{"compound": "ScTiCo4", "space_group": "F-43m", "method": "r2SCAN + spin-orbit coupling", "spin magnetization μ₀M [T]": 0.58}
{"compound": "YVO4", "space_group": "Cmcm", "method": "HSE06", "theoretical direct band gap [eV]": 4.89, "theoretical band gap with SOC [eV]": 4.88, "observed": "YVO4 (I41/amd): band gap 3.8 eV, band gap 3.7 eV (phosphor host, Eu activated)"}